Task: estimate the r²SCAN+rVV10 result for C12H8N2O9P2VZn2 [P-1].
Answer: ΔH_f -0.90 eV atom⁻¹

Q: What does HSE give for Zr4GeC2As [P-6m2] (remark: doubtful: it includes the strain energy of another functional's geometry)?
A: The ΔH_f is -1.05 eV atom⁻¹.

Task: estimate the r²SCAN+U+rVV10 result for GeWO5 [P2/c].
Answer: ΔH_f -2.01 eV atom⁻¹

Task: estimate the r²SCAN result for Gd2CoAl4Sn2 [I4/mmm] (remark: doubtful: it includes the strain energy of another functional's geometry).
Answer: ΔH_f -0.54 eV atom⁻¹

Task: estimate the PET-MAD-S 1.6 (machine-learned potential) result for Si6C3SnGe2 [Fmm2].
Answer: ΔH_f 0.38 eV atom⁻¹

Q: What does r²SCAN give for V3Ni6Ga [P21/m]?
A: The ΔH_f is -0.22 eV atom⁻¹.

Task: estimate the r²SCAN result for RbNaRuO3 [C2/c].
Answer: ΔH_f -1.42 eV atom⁻¹

Q: What does r²SCAN give for Sc5Zr4N10 [C2/m]?
A: The ΔH_f is -2.00 eV atom⁻¹.